Calculated properties

formula & space group & method & remark & net magnetic moment [μB/atom] \\
\hline
Ta2C & Pnnm & PBE & - & 0.00 \\
rhombohedral EuSi(BO$_{3}$)$_{2}$ & R$\bar{3}$ & r²SCAN & the magnetic order is undecided & 0.70 \\
triclinic CaMnCo$_{3}$B$_{4}$ & P$\bar{1}$ & r²SCAN & - & 0.00 \\
orthorhombic RbSc$_{2}$F$_{7}$ & Cmmm & r²SCAN & - & 0.00 \\